{"compound": "La2NiPtO6", "space_group": "P21/c", "method": "r²SCAN+U", "effective hole mass parallel to b [mₑ]": 2.3, "hole mass 23° off the a-axis [mₑ]": 2.6, "m_h* (23° from c*) [mₑ]": 3.2}
{"compound": "cesium cerium tin selenide Cs2CeSnSe4", "space_group": "#10", "method": "r²SCAN+rVV10", "hole mass 4° off the a-axis [mₑ]": 0.50, "effective hole mass parallel to b [mₑ]": 2.1, "m_h* (4° from c*) [mₑ]": 3.9}